Simulation summary

BaGaF₅ (P2₁2₁2₁, no. 19); r2SCAN; total magnetic moment per formula unit 0.00 μB
PbSnNb₂S₄ (R3̄m, no. 166); r²SCAN+rVV10; total magnetic moment per formula unit 0.00 μB
ZrAuIn (F4̄3m, no. 216); HSEsol; total magnetic moment per formula unit 0.00 μB
Sc₂MnZrO₆ (R3, no. 146); PBEsol (remark: another spin order may be lower); total magnetic moment per formula unit 5.0 μB
CuMgRhO₄ (Imma, no. 74); r²SCAN+U; total magnetic moment per formula unit 0.00 μB
Ca₃PtI₄ (P3̄m1, no. 164); r²SCAN+rVV10; total magnetic moment per formula unit 0.00 μB
Nb₅Cu₄Si₄ (I4/m, no. 87); r2SCAN; total magnetic moment per formula unit 0.00 μB
RaHfS3 (I4/mcm); r²SCAN+rVV10; total magnetic moment per formula unit 0.00 μB
Bi₂₄V₂O₄₁ (P222, no. 16); PBE0; total magnetic moment per formula unit 0.00 μB
MgIn2Se4 (R-3m); HSE06+D3; total magnetic moment per formula unit 0.00 μB
Zr₃WN₆ (I2₁3, no. 199); r2SCAN; total magnetic moment per formula unit 0.00 μB
LaIrGa₂Si (I4mm, no. 107); r2SCAN; total magnetic moment per formula unit 0.00 μB
HgZnTe₂ (I4̄2d, no. 122); r²SCAN+rVV10; total magnetic moment per formula unit 0.00 μB
Cu2CoMnO4 (I-4m2); PBEsol (remark: another spin order may be lower); total magnetic moment per formula unit 4.56 μB
FeCo₂Ga (P4/mmm, no. 123); PBEsol+SOC (remark: other calculations of this phase find no net moment); total magnetic moment per formula unit 4.88 μB
In7AlSi8O28 (C2); r²SCANh; total magnetic moment per formula unit 0.00 μB
Y₃MgSn₂ (P4₂/mmc, no. 131); r2SCAN (remark: the magnetic order is undecided); total magnetic moment per formula unit 0.30 μB
LaHo3N4 (Pm-3m); PBEsol (remark: another spin order may be lower); total magnetic moment per formula unit 12.03 μB
A15 trichromium silicide; r2SCAN; total magnetic moment per formula unit 0.00 μB
InSbTe₃ (P2₁/m, no. 11); r²SCANh; total magnetic moment per formula unit 0.00 μB
KNaB₂O₄ (R3, no. 146); r2SCAN; total magnetic moment per formula unit 0.00 μB
MnInPaO6 (P312); r²SCAN+U; total magnetic moment per formula unit 0.00 μB
CoRh₆Pd (Fm3̄m, no. 225); r2SCAN; total magnetic moment per formula unit 5.50 μB
Mn₂FeSi (P4/mmm, no. 123); PBEsol (remark: another spin order may be lower); total magnetic moment per formula unit 5.56 μB